DFT results

Mg6SeS5 in C2/m, Cr at the Mg position (CrMg), site 4i at 0.26 0 0.75 / r²SCAN with HSE06 band edges / emission width at 300 K (hole capture at charge 0): 0.51 eV
GaAl4P5 in Imm2, Ga-site vacancy (VGa) / r²SCAN with HSE06 band edges (remark: further charges may be stable) / emission width at 300 K (electron capture at charge +3): 0.31 eV
Nb2PS10 in P21212, F on S's site, site 4c at 0.19 0.72 0.07 / r²SCAN+rVV10 with HSE06 band edges (remark: further charges may be stable) / emission width at 300 K (electron capture at charge +1): 0.38 eV
Al7BN8 in Cm, Be at the B position (BeB) / DD-RSH-CAM (remark: further charges may be stable) / emission width at 300 K (electron capture at charge 0): 0.73 eV
Y2Mo4O15 in P21/c, H at an interstitial site (H_i) / r²SCAN with HSE06 band edges (remark: further charges may be stable) / emission width at 300 K (hole capture at charge 0): 0.76 eV
NaAu(IO3)4 in P1, Na-site vacancy (VNa) / r²SCAN with HSE06 band edges / emission width at 300 K (electron capture at charge 0): 0.63 eV
Y2Mo3O12 in Pba2, N on O's site, site 4c at 0.01 0.37 0.43 / r²SCAN with HSE06 band edges / emission width at 300 K (electron capture at charge 0): 0.68 eV
Bi6MgO8(SO4)2 in C2, Mg on the Bi site (MgBi), site 4c at 0.02 0 0.69 / r²SCAN with HSE06 band edges (remark: further charges may be stable) / emission width at 300 K (electron capture at charge 0): 0.67 eV
Zr2WO4(PO4)2 in Pbcn, H at an interstitial site (H_i) / r²SCAN with HSE06 band edges / emission width at 300 K (hole capture at charge 0): 0.88 eV
La6MoO12 in R-3, F at the O position (FO), site 18f at 0.04 0.18 0.89 / r²SCAN with HSE06 band edges (remark: further charges may be stable) / emission width at 300 K (hole capture at charge 0): 0.64 eV
ferroelectric orthorhombic HfO2, C at the O position (CO), site 4a at 0.23 0.96 0.75 / HSE06 / emission width at 300 K (electron capture at charge -1): 0.65 eV
GaAs, Au at the Ga position (AuGa) / DD-RSH-CAM (remark: further charges may be stable) / emission width at 300 K (hole capture at charge -2): 0.21 eV
Ga2TeSe2 in I41md, interstitial Se (Se_i) / r²SCAN+rVV10 with HSE06 band edges (remark: further charges may be stable) / emission width at 300 K (hole capture at charge -2): 0.33 eV
Ca4Nb2O9 in P21/c, Cl on O's site, site 4e at 0.17 0.17 0.55 / r²SCAN with HSE06 band edges (remark: further charges may be stable) / emission width at 300 K (hole capture at charge 0): 0.67 eV
Mg3TeO6 in R3, N at the O position (NO), site 9b at 0.04 0.7 0.77 / r²SCAN with HSE06 band edges / emission width at 300 K (hole capture at charge -1): 0.69 eV
Ag4P2S7 in C2/c, As at the S position (AsS), site 4e at 0 -0.0 0.25 / r²SCAN with HSE06 band edges / emission width at 300 K (electron capture at charge 0): 0.29 eV
Ca2Al2Sn2O9 in Pbcn, N at the O position (NO), site 4c at 0 0.47 0.25 / r²SCAN with HSE06 band edges / emission width at 300 K (hole capture at charge -1): 0.64 eV
Sc2(CN2)3 in R-3c, Sc vacancy / r²SCAN with HSE06 band edges / emission width at 300 K (electron capture at charge -2): 0.64 eV
Ba2SiSe4 in P21/m, Se on the Si site (SeSi) / r²SCAN+rVV10 with HSE06 band edges (remark: further charges may be stable) / emission width at 300 K (electron capture at charge -1): 0.49 eV
Sm2O2(CN2) in P-3m1, O-site vacancy (VO) / r²SCAN with HSE06 band edges (remark: further charges may be stable) / emission width at 300 K (hole capture at charge +1): 0.61 eV
P2O5 in Fdd2, S on O's site, site 16b at 0.08 0.31 0.02 / r²SCAN with HSE06 band edges (remark: further charges may be stable) / emission width at 300 K (electron capture at charge +1): 0.89 eV
KBaYSi2O7 in P21/c, Pr at the Y position (PrY) / r²SCAN with HSE06 band edges / emission width at 300 K (electron capture at charge +1): 0.77 eV
SiSe2 in P21/c, P on Si's site, site 4e at 0.36 0.2 0.36 / r²SCAN+rVV10 with HSE06 band edges / emission width at 300 K (electron capture at charge +1): 0.41 eV
HfAs8O18 in C2/c, N on O's site, site 8f at 0.05 0.46 0.15 / r²SCAN with HSE06 band edges / emission width at 300 K (electron capture at charge 0): 0.75 eV